| Crystal | Symmetry | Case | Functional | Remark | Result |
|---|---|---|---|---|---|
| Hf2S3Se | Pm | -2.25% biaxial strain in the (100) plane | HSE06+D3 | - | lowest optical phonon at the zone centre (negative if imaginary) 60.39 cm⁻¹ |
| BaSr2O3 | P-3m1 | (10-10) slab, terminated by O (out of SrO), with Sr (out of SrO) and BaO beneath, from the bulk band edges | hybrid DFT (HSE06) | - | surface ionization energy 5.48 eV |
| K2In2S3Te | C2 | - | hybrid DFT (HSE06) | - | formation energy -0.96 eV/atom |
| Na2ThUN4 | P2/m | - | DFT (r2SCAN) | - | r2SCAN gap without the coupling 1.36 eV |
| TlMnCrI6 | P312 | - | r²SCAN + SOC | - | spin magnetisation 0.27 T |
| SrIr6Ge3Si | P-6m2 | - | DFT (r2SCAN) | - | volume 15.7 Å³/atom |
| SRO | R-3c | - | DFT (r2SCAN) | - | colour CIELAB (L*) 48; colour CIELAB (a*) 8; colour CIELAB (b*) -11; colour CIELAB (C*) 14 |
| TaSb2(001) (C2/m)/SrAs(10-10) (P-62m) interface | - | - | r²SCAN+rVV10 | - | shortest distance across 2.52 Å; interface dipole 1.01 eV |
| Ba2IrZnN | P4/mmm | +1% uniaxial strain along [110] | DFT (PBEsol) | - | lowest optical phonon at the zone centre (negative if imaginary) 20.96 cm⁻¹ |
| Mn2Ga3 | P-3m1 | (0001)-plane biaxial strain: -3.6% | DFT-LDA | - | density of states within about 0.2 eV of the Fermi level 0.542 states/eV per atom; spin polarisation near the Fermi level 16.43 %; largest spin moment on one atom 1.309 μB; energy relative to the unstrained cell 45.08 meV/atom; mean in-plane stress, positive in tension -15.55 GPa |
| Mg3Co4Si4 | I-43m | - | MACE-MPA-0 (machine-learned potential) | - | shear modulus (Hill average) 35.23 GPa; Young's modulus (Hill average) 96.44 GPa; elastic constant C11 171.6 GPa; elastic constant C12 97.81 GPa; elastic constant C44 34.16 GPa; Poisson's ratio (Hill average) 0.369 |
| La2ScPd4Sb3 | P-4m2 | - | DFT (r2SCAN) | - | field gradient Vzz (La) -5.38 ×10²¹ V/m²; field gradient's asymmetry (La) 0.96; quadrupole coupling size (La) 26.8 MHz; highest NQR line (La) 5.18 MHz; field gradient Vzz (Sc) 1.61 ×10²¹ V/m²; field gradient's asymmetry (Sc) 0.00 |
| CdZnTe2(112) (P-4m2) [zincblende (110)]/ZnTe(110) (F-43m) interface | - | - | r²SCAN+rVV10 | not checked against measurements | valence offset (film less substrate) 0.01 eV; conduction offset (film less substrate) -0.45 eV |
| SrCa2Au | P4mm | - | DFT (r2SCAN) | - | density of states within about 0.2 eV of the Fermi level 0.848 states/eV per atom; mean Fermi velocity 3.892 10⁵ m/s; Drude plasma energy (mean over directions) 3.761 eV; Drude plasma energy (in the basal plane) 3.661 eV; Drude plasma energy (along c) 3.954 eV; resistivity times mean free path, ρλ (mean over directions) 19.06 10⁻¹⁶ Ω m² |
| La5AuAl19 | I4mm | - | DFT (r2SCAN) | - | shear modulus 34.0 GPa; Young's modulus 88.8 GPa; Poisson ratio 0.31; density 4.41 g/cm³; hydrostatic bulk modulus 76.4 GPa; universal anisotropy index 0.22 |
| Tm4O4(BO3)Cl | P21/c | missing boron atom (VB) | hybrid DFT (HSE06) | 4f levels left out | transition level above valence band (-1/-3) 3.07 eV; transition level below conduction band (-1/-3) 3.46 eV |